First-principles data

NaCuNiF6 (space group R3) by r²SCAN+U -> total magnetic moment 0.00 μB/formula unit
IrMn3 (space group No. 63) by r2SCAN -> total magnetic moment 3.89 μB/formula unit
In2GeS5 (space group No. 12) by r2SCAN -> total magnetic moment 0.00 μB/formula unit
MgBi2O4 (space group No. 135) by r²SCAN+rVV10 -> total magnetic moment 0.00 μB/formula unit
Sn2VTiS8 (space group No. 12) by r2SCAN (remark: another spin order may be lower) -> total magnetic moment 1.25 μB/formula unit
NaAlSn2Sb4 (space group I-4) by r2SCAN -> total magnetic moment 0.00 μB/formula unit
cubic barium calcium tungstate by HSE06 -> total magnetic moment 0.00 μB/formula unit
cobaltic oxide (space group No. 63) by PBEsol (remark: not the ground state) -> total magnetic moment 3.30 μB/formula unit
TaCo3BeB (space group P6/mmm) by r2SCAN -> total magnetic moment 0.00 μB/formula unit
AlZn2Ca6 (space group No. 71) by r2SCAN -> total magnetic moment 0.1 μB/formula unit
Sn3NiBa (space group No. 107) by r2SCAN -> total magnetic moment 0.00 μB/formula unit
Co2Mn2SiGe (space group No. 187) by r2SCAN (remark: another spin order may be lower) -> total magnetic moment 7.20 μB/formula unit
Ni4Pt3Co (space group No. 123) by PBEsol+SOC -> total magnetic moment 4.96 μB/formula unit
TlNi8F24 (space group Pm-3) by r2SCAN -> total magnetic moment 11.00 μB/formula unit
HoMn2 (space group Fd-3m) by PBEsol (remark: doubtful; another spin order may be lower) -> total magnetic moment 3.12 μB/formula unit
Nb2CBi2 (space group No. 166) by r²SCAN+rVV10 -> total magnetic moment 0.00 μB/formula unit
Ni2PdCr (space group No. 22) by PBEsol -> total magnetic moment 0.00 μB/formula unit
Nb2MgCO2 (space group No. 164) by r2SCAN -> total magnetic moment 0.00 μB/formula unit
Ti2CoGa (space group F-43m) by MS2 (remark: doubtful) -> total magnetic moment 2.00 μB/formula unit
YGdO4 (space group No. 8) by r2SCAN (remark: another spin order may be lower) -> total magnetic moment 7.00 μB/formula unit
AgZn2InTe4 (space group Pm) by r²SCAN+rVV10 -> total magnetic moment 0.00 μB/formula unit
HgGeTeO6 (space group No. 149) by r2SCAN -> total magnetic moment 0.00 μB/formula unit
PbBiU4N4 (space group P4/mmm) by r²SCAN+rVV10 -> total magnetic moment 6.13 μB/formula unit
CrAg2O5 (space group No. 12) by r2SCAN -> total magnetic moment 0.00 μB/formula unit
Ra2CdH6 (space group Fm-3m) by r2SCAN -> total magnetic moment 0.00 μB/formula unit
SnNi6Sc12 (space group No. 204) by r2SCAN -> total magnetic moment 1.46 μB/formula unit
CrSn (space group P213) by v2-sregTM (remark: not the ground state) -> total magnetic moment 1.97 μB/formula unit
HoFe2Al (space group R-3m) by r2SCAN (remark: 4f moments left out) -> total magnetic moment 0.00 μB/formula unit
Ta2NiSe7 (space group No. 12) by r²SCAN+rVV10 -> total magnetic moment 0.00 μB/formula unit
Pd3Se4 (space group No. 166) by r2SCAN -> total magnetic moment 0.00 μB/formula unit
Ti2Zr3Si3 (space group No. 193) by r2SCAN -> total magnetic moment 0.00 μB/formula unit
calcium silicon nitride (space group No. 122) by r²SCAN+rVV10 -> total magnetic moment 0.00 μB/formula unit